With DFT-r2SCAN, we obtain for As2Ca2CuNi (P-6m2) a second-order elastic constant C11 of 171 GPa, a second-order elastic constant C12 of 71.4 GPa, a second-order elastic constant C13 of 35.3 GPa, a second-order elastic constant C33 of 99.0 GPa and a second-order elastic constant C44 of 36.1 GPa.
Calculations on TiV5C4 (C2/m) with DFT-r2SCAN yield a second-order elastic constant C46 of -42.7 GPa.